Computed values

[r²SCAN+U] MnO5Se [C2/c]: volume of the unit cell = 336.0 Å³, number of atoms in the cell = 28, volume per atom = 12.00 Å³
[MACE-MPA-0 (machine-learned potential)] Pb4SrSeS4 [Imm2]: volume of the unit cell (20 atoms) = 559.6 Å³
[MACE-MPA-0 (machine-learned potential)] alpha-quartz SiO2 [P3221]: volume of the unit cell (Z = 3) = 120.3 Å³
[r²SCAN+D3(BJ)] Zn4W2Ti5Sc [I4/mmm]: volume of the unit cell (24 atoms) = 380.6 Å³, volume per atom = 15.86 Å³
[r²SCAN+rVV10] CsLi4Cl5 [Cmc21]: volume of the unit cell (40 atoms) = 924.0 Å³
[r2SCAN] LaNpN3 [Imma]: volume of the unit cell = 296.8 Å³, number of formula units Z = 4, volume per atom = 14.84 Å³
[r2SCAN] Mn2Se3 [C2/m]: volume of the unit cell (20 atoms) = 432.6 Å³
[MACE-MPA-0 (machine-learned potential)] FeNaSe2 [I-4m2] (remark: not the ground state): volume of the unit cell (Z = 2) = 180.5 Å³